r2SCAN+rVV10 predicts that CsK2LiBr4 in Cmcm has a computed electronic band gap of 5.0 eV. r2SCAN+rVV10 shifted to the HSE06 gap gives Li2Ba2AsP in P-6m2 a refractive index perpendicular to the c axis at 589 nm of 3.46 and a refractive index along the c axis at 589 nm of 3.49. HSE predicts that BaSrMnZn2As2O2 in I4mm has a computed electronic band gap of 0.0 eV. r2SCAN+rVV10 with HSE06 band edges gives Cd vacancy in HgCdTe2 in Cm (site 2a at 0.75 0 0.25, in the growth that favours it most) a ΔE_f(q = +2) with the Fermi energy at the VBM of 1.61 eV, a ΔE_f(q = 0) with the Fermi energy at the VBM of 1.37 eV and a ΔE_f(q = -2) with the Fermi energy at the VBM of 1.81 eV.